r2SCAN predicts that trigonal BaB₁₂H₁₂ (space group P31c) has a bulk modulus of 18 GPa.

PET-OMAD-S (machine-learned potential) predicts that orthorhombic HgCd₂S₂Se (space group Imm2) has a bulk modulus of 56 GPa.

r2SCAN predicts that orthorhombic GaZnAu₅ (space group Cmcm) has a bulk modulus of 128 GPa.

r2SCAN predicts that tetragonal InVNbTi (space group P4/mmm) has a bulk modulus of 125 GPa.

r2SCAN gives ZrAgGa2 (space group P4/mmm) a bulk modulus of 113 GPa.

r2SCAN gives K2Tc3S6 (space group C2/c) a bulk modulus of 38 GPa.

r2SCAN+rVV10 gives rhombohedral SnInSe (space group R-3m) a bulk modulus of 33 GPa.

r2SCAN predicts that trigonal Be₂MgN₂ (space group P-3m1) has a bulk modulus of 198 GPa.

r2SCAN gives orthorhombic Ni₂Y₂O₇ (space group Imma) a bulk modulus of 207 GPa.

r2SCAN predicts that tetragonal CuFeHf₄ (space group P4/mmm) has a bulk modulus of 124 GPa.

MACE-MPA-0 (machine-learned potential) gives cubic AlMoF₆ (space group Fm-3m) a bulk modulus of 103 GPa.

r2SCAN gives cubic InRhCoZr (space group F-43m) a bulk modulus of 160 GPa.

r2SCAN gives orthorhombic Al₂Ta₂GeSi (space group Amm2) a bulk modulus of 159 GPa.

PET-OMAD-S (machine-learned potential) gives orthorhombic MoTiGe₂Si₂ (space group F222) a bulk modulus of 154 GPa.

r2SCAN predicts that Y5GaS4 (space group I4/m) has a bulk modulus of 86 GPa.

r2SCAN gives triclinic Cu₁₃Si₂ (space group P-1) a bulk modulus of 163 GPa.